Calculated properties

- monoclinic ordered MgGeAs<sub>1.5</sub>P<sub>0.5</sub> (space group C2): DFT-r2SCAN electron effective mass 0.22 electron masses
- monoclinic Co(NH<sub>3</sub>)<sub>6</sub>(SeCN)Cl<sub>2</sub> (space group C2/m): r2SCAN+rVV10 electron effective mass 13.00 electron masses
- rhombohedral ZnAl<sub>4</sub>Sb<sub>4</sub>Te (space group R3m): DFT-r2SCAN electron effective mass 0.32 electron masses
- trigonal KNaTcBr<sub>6</sub> (space group P-31c): r2SCAN+rVV10 electron effective mass 12.00 electron masses
- hexagonal NaSnP (space group P6<sub>3</sub>mc): r2SCAN+rVV10 electron effective mass 0.31 electron masses
- LiLuRhSb (space group F-43m), on the lattice of LiScRhSb: DFT (LDA) electron effective mass 0.37 electron masses
- triclinic C<sub>9</sub>H<sub>10</sub>ClF<sub>2</sub>NPd (space group P-1): r2SCAN+rVV10 electron effective mass 9.20 electron masses
- trigonal ordered Rb<sub>0.5</sub>Na<sub>0.5</sub>SnAs (space group P3m1): r2SCAN+rVV10 electron effective mass 0.26 electron masses